Computed values

| Crystal | Symmetry | Theory | Result |
|---|---|---|---|
| orthorhombic Ti₆CoRh₅ | Cmmm | r2SCAN | zz component of the Co electric-field-gradient tensor in its principal axis system 2.27 ×10²¹ V/m²; (Vxx − Vyy)/Vzz at the Co site 0.06; magnitude of the Co quadrupole coupling constant 23.1 MHz; highest nuclear quadrupole resonance frequency of cobalt 4.94 MHz |
| tetragonal Ni₂RhPd | I4/mmm | r2SCAN | zz component of the Pd electric-field-gradient tensor in its principal axis system 0.93 ×10²¹ V/m²; (Vxx − Vyy)/Vzz at the Pd site 0.00; magnitude of the Pd quadrupole coupling constant 14.9 MHz; highest nuclear quadrupole resonance frequency of palladium 4.47 MHz |
| monoclinic Ca₂Ag₃Ga | Cm | r2SCAN | zz component of the Ga electric-field-gradient tensor in its principal axis system 4.88 ×10²¹ V/m²; (Vxx − Vyy)/Vzz at the Ga site 0.50; magnitude of the Ga quadrupole coupling constant 20.2 MHz; highest nuclear quadrupole resonance frequency of gallium 10.5 MHz |
| tetragonal BaPd₂Al₂ | I4/mmm | r2SCAN | zz component of the Ba electric-field-gradient tensor in its principal axis system -1.84 ×10²¹ V/m²; (Vxx − Vyy)/Vzz at the Ba site 0.00; magnitude of the Ba quadrupole coupling constant 10.5 MHz; highest nuclear quadrupole resonance frequency of barium 5.24 MHz; zz component of the Pd electric-field-gradient tensor in its principal axis system -0.51 ×10²¹ V/m²; (Vxx − Vyy)/Vzz at the Pd site 0.00 |
| monoclinic ThB₁₂H₁₂ | Cc | r2SCAN | zz component of the Th electric-field-gradient tensor in its principal axis system 19.0 ×10²¹ V/m²; (Vxx − Vyy)/Vzz at the Th site 0.68; magnitude of the Th quadrupole coupling constant 1431 MHz; highest nuclear quadrupole resonance frequency of thorium 399 MHz |
| monoclinic Y₂CuIn₃ | Cm | r2SCAN | zz component of the Cu electric-field-gradient tensor in its principal axis system 1.10 ×10²¹ V/m²; (Vxx − Vyy)/Vzz at the Cu site 0.46; magnitude of the Cu quadrupole coupling constant 5.83 MHz; highest nuclear quadrupole resonance frequency of copper 3.02 MHz |
| rhombohedral Tl₆RuO₆ | R-3 | r2SCAN | zz component of the Tl electric-field-gradient tensor in its principal axis system 19.2 ×10²¹ V/m²; (Vxx − Vyy)/Vzz at the Tl site 0.61; zz component of the Ru electric-field-gradient tensor in its principal axis system 1.09 ×10²¹ V/m²; (Vxx − Vyy)/Vzz at the Ru site 0.00; magnitude of the Ru quadrupole coupling constant 12.1 MHz; highest nuclear quadrupole resonance frequency of ruthenium 3.64 MHz |
| melilite-type dicalcium magnesium disilicate | - | r2SCAN | zz component of the Ca electric-field-gradient tensor in its principal axis system -2.91 ×10²¹ V/m²; (Vxx − Vyy)/Vzz at the Ca site 0.42; magnitude of the Ca quadrupole coupling constant 2.87 MHz; highest nuclear quadrupole resonance frequency of calcium 0.604 MHz; zz component of the Mg electric-field-gradient tensor in its principal axis system 0.46 ×10²¹ V/m²; (Vxx − Vyy)/Vzz at the Mg site 0.00 |
| orthorhombic Sr₃Cu₂Zn₉ | Immm | r2SCAN | zz component of the Cu electric-field-gradient tensor in its principal axis system 3.98 ×10²¹ V/m²; (Vxx − Vyy)/Vzz at the Cu site 0.20; magnitude of the Cu quadrupole coupling constant 21.2 MHz; highest nuclear quadrupole resonance frequency of copper 10.6 MHz |
| orthorhombic CuZn₂Al | Pmmn | r2SCAN | zz component of the Cu electric-field-gradient tensor in its principal axis system 1.12 ×10²¹ V/m²; (Vxx − Vyy)/Vzz at the Cu site 0.47; magnitude of the Cu quadrupole coupling constant 5.94 MHz; highest nuclear quadrupole resonance frequency of copper 3.08 MHz; zz component of the Zn electric-field-gradient tensor in its principal axis system 2.22 ×10²¹ V/m²; (Vxx − Vyy)/Vzz at the Zn site 0.29 |
| tetragonal SrGdCoO₄ | I4mm | r2SCAN+U | zz component of the Sr electric-field-gradient tensor in its principal axis system -3.29 ×10²¹ V/m²; (Vxx − Vyy)/Vzz at the Sr site 0.01; magnitude of the Sr quadrupole coupling constant 24.3 MHz; highest nuclear quadrupole resonance frequency of strontium 4.05 MHz; zz component of the Gd electric-field-gradient tensor in its principal axis system -13.8 ×10²¹ V/m²; (Vxx − Vyy)/Vzz at the Gd site 0.01 |
| tetragonal Sc₂Rh₅B₂P | P4/mbm | r2SCAN | zz component of the Sc electric-field-gradient tensor in its principal axis system -2.44 ×10²¹ V/m²; (Vxx − Vyy)/Vzz at the Sc site 0.93; magnitude of the Sc quadrupole coupling constant 13.0 MHz; highest nuclear quadrupole resonance frequency of scandium 2.52 MHz; zz component of the B electric-field-gradient tensor in its principal axis system -0.52 ×10²¹ V/m²; (Vxx − Vyy)/Vzz at the B site 0.14 |
| Ca5Ag4Ge | P4/mmm | r2SCAN | zz component of the Ge electric-field-gradient tensor in its principal axis system -6.90 ×10²¹ V/m²; (Vxx − Vyy)/Vzz at the Ge site 0.00; magnitude of the Ge quadrupole coupling constant 32.7 MHz; highest nuclear quadrupole resonance frequency of germanium 5.45 MHz |
| orthorhombic K₂SiP₂ | Ibam | r2SCAN+rVV10 | zz component of the P electric-field-gradient tensor in its principal axis system 6.17 ×10²¹ V/m²; (Vxx − Vyy)/Vzz at the P site 0.91 |
| trigonal Sr₃Ti₂NbO₉ | P-3m1 | r2SCAN+U | zz component of the Ti electric-field-gradient tensor in its principal axis system 0.08 ×10²¹ V/m²; (Vxx − Vyy)/Vzz at the Ti site 0.00; magnitude of the Ti quadrupole coupling constant 0.472 MHz; highest nuclear quadrupole resonance frequency of titanium 0.101 MHz; zz component of the Nb electric-field-gradient tensor in its principal axis system -0.32 ×10²¹ V/m²; (Vxx − Vyy)/Vzz at the Nb site 0.00 |
| Pb2AuNpO8 | C2/m | r2SCAN | zz component of the Pb electric-field-gradient tensor in its principal axis system -19.7 ×10²¹ V/m² |